Computed values

orthorhombic Sr2Pd2Pt (Immm, no. 71) by r²SCAN → bulk modulus B 75 GPa
amorphous (Bi2O3)0.504(WO3)0.496 by r2SCAN with HSE06's shift (remark: a learned potential made the glass) → theoretical band gap energy by the Tauc method 3.486 eV, refractive index n at λ = 633 nm 2.139
tetragonal YAgTe2 (P-42_1m, no. 113), Zr substitutional on Y by DD-RSH-CAM → ε(0/+1) − Ev 0.75 eV, Ec − ε(0/+1) 0.76 eV, ε(-1/0) − Ev 1.48 eV, Ec − ε(-1/0) 0.04 eV
Ag2In2GeS6 (Cc), neutral In vacancy, site 4a at 0.02 0.41 0.3, In-rich by r²SCAN → defect formation enthalpy ΔHf 4.26 eV
ZrO2(101) [P4_2/nmc]/Pt(111) [Fm-3m] interface by r2SCAN+rVV10 (remark: this method missed its lab check) → out-of-plane ε∞ of the film 5.12
cubic Tl2PtCl6 (331) surface (Fm-3m, no. 225), 2 Cl (out of TlCl3) termination above TlCl (out of TlCl3) and Pt, from the bulk band edges by r2SCAN+rVV10 → surface electron affinity 5.58 eV
Ca3MgZn6N6F2 (R3m), (11-20) surface by r²SCAN → specific surface energy 1.40 J/m^2
trigonal BaSb2O6 (P-31m, no. 162), Co substitutional on Sb by r2SCAN with HSE06 band edges (remark: further charges may be stable) → ε(0/+1) − Ev 1.12 eV, Ec − ε(0/+1) 3.71 eV, ε(-1/0) − Ev 2.37 eV, Ec − ε(-1/0) 2.46 eV, ε(-2/-1) − Ev 3.80 eV, Ec − ε(-2/-1) 1.03 eV
cubic Cs2GeCl6 (Fm-3m, no. 225) by G0W0@r2SCAN, before the exciton → theoretical QP gap Eg (G₀W₀, no e–h interaction) 5.02 eV
orthorhombic FeGeOSe (Pca2_1, no. 29) by r²SCAN → occupation n_2p per O atom 5.0, normalized first moment of the occupied O 2p projected density of states about the VBM -5.31 eV, occupation n_4p per Se atom 4.8, normalized first moment of the occupied Se 4p projected density of states about the VBM -3.54 eV
orthorhombic Sc5In2Si2 (Cmce, no. 64) by r²SCAN → Fermi-level density of states 0.84 per eV per atom
RbYbSe2 (P63/mmc) by GGA-PBEsol → lowest zone-center optical phonon frequency (negative if imaginary) 31.58 cm^-1, mean electronic dielectric constant ε∞ 5.693, static refractive index n(0) averaged over directions 2.386, Δn (ne − no) -0.282
rhombohedral CsPrS2 (R-3m, no. 166), electrons by r2SCAN + spin-orbit coupling → max. power factor/τ (T = 300 K) 11 ×10¹⁰ W/(m K² s), max. power factor/τ (T = 600 K) 31 ×10¹⁰ W/(m K² s), max. power factor/τ (T = 900 K) 55 ×10¹⁰ W/(m K² s)
tetragonal CsK3Cl8F4 (I4/mmm, no. 139) by HSE06 → theoretical electronic band gap 4.23 eV
C22H28K2O14 (P-1) by r2SCAN+rVV10 → occupation n_3p per K atom 6.0, normalized first moment of the occupied K 3p projected density of states about the VBM -10.97 eV, occupation n_1s per H atom 0.5, normalized first moment of the occupied H 1s projected density of states about the VBM -5.81 eV, occupation n_2p per C atom 2.7, normalized first moment of the occupied C 2p projected density of states about the VBM -4.44 eV
MgAl2C2(0001) [P-3m1]/Li2Te(111) [Fm-3m] by r2SCAN+rVV10 with HSE06 band edges → valence band offset ΔEv (positive if lower in the substrate) 0.36 eV, conduction band offset ΔEc (positive if lower in the substrate) -0.04 eV
triclinic BeCr2PaO6 (P1, no. 1) by r2SCAN+U → E_hull 291 meV atom⁻¹, ρ 6.55 g/cm3, heat of formation with spin-orbit effects included -2.711 eV per atom
hexagonal U2PdGa3 (P6_3/mmc, no. 194) by r²SCAN → heat of formation -0.46 eV per atom
tetragonal CoNiP (P4/nmm, no. 129) by r²SCAN → V/N 10.7 Å³ per atom
rhombohedral Sc8CTe4S3 (R-3m, no. 166) by r²SCAN → stiffness matrix element C11 163 GPa, stiffness matrix element C12 38.6 GPa, stiffness matrix element C13 53.5 GPa, stiffness matrix element C33 165 GPa, stiffness matrix element C44 61.9 GPa, stiffness matrix element C14 -12.8 GPa
tetragonal Mg4GaSn5 (P4/mmm, no. 123), +1% uniaxial strain along [110] by GGA-PBEsol → V/N 23.1 Å³ per atom
orthorhombic Ba2Ga2O5 (Ima2, no. 46), on the lattice of Ba2In2O5 by GGA-PBEsol → photon energy at which the absorption coefficient reaches 10 μm⁻¹ 3.426 eV, reflectance (589 nm) 14.63 %, n at 589 nm 2.178, k (589 nm) 0.325, n at 193 nm 2.098, k (193 nm) 0.909
R-3m RbLuO2(10-14) on Fm-3m NaF(100) by r2SCAN+rVV10 → ideal work of separation 0.624 J/m^2, shortest interfacial contact distance 2.30 Å, interface dipole -0.236 eV
monoclinic CrP2O6 (C2/c, no. 15) by r2SCAN+U → density-of-states mass of conduction electrons 8.5 m₀, 300 K effective density of conduction-band states NC 6.3e+20 cm⁻³, spacing of the two lowest conduction bands in the spin channel of the CBM 1.16 eV, hole mass 2.6 m₀, hole density-of-states effective mass 5.3 m₀, valence band effective density of states Nv at 300 K 3.1e+20 cm⁻³
LaV3O9 (P21/m), interstitial La, in the growth that favours it most by r2SCAN with HSE06 band edges (remark: further charges may be stable) → ΔEf(q = +3) with the Fermi energy at the VBM -3.88 eV, ΔEf(q = +2) with the Fermi energy at the VBM -1.19 eV, ΔEf(q = 0) with the Fermi energy at the VBM 4.84 eV
rhombohedral K2TlDyI6 (R3, no. 146) by r2SCAN+rVV10 → conduction-band effective mass parallel to the ab plane 1.0 m₀, electron effective mass along [001] 0.87 m₀
tetragonal Cd2SSe (P4/mmm, no. 123) by HSEsol → theoretical electronic band gap 0.37 eV
trigonal Sc9Sn3C2 (P-3m1, no. 164) by r²SCAN → magnetic moment 0.24 μB per atom
Co5Ga4Al (P4/mmm) by r²SCAN → G-modulus 97.3 GPa, Young's modulus of elasticity 248 GPa, lateral contraction ratio ν 0.28, ρ 8.61 g/cm3, bulk modulus B 184 GPa, AU 0.79
monoclinic RuNb2O7 (P2_1/c, no. 14) by r2SCAN+rVV10 → ρ 5.81 g/cm3, energy above the convex hull of competing phases 25 meV atom⁻¹, cohesive energy 6.42 eV per atom, N(EF) 0.10 per eV per atom
trigonal Ba3Bi2TeO9 (P-3c1, no. 165) by r²SCAN → maximum phonon frequency 667 cm^-1, highest Γ-point LO phonon wavenumber 667 cm^-1
tetragonal Cu2ZnCl4 (101) surface (I-42m, no. 121), 4.7 Å film by SOGGA → surface ionisation energy 5.51 eV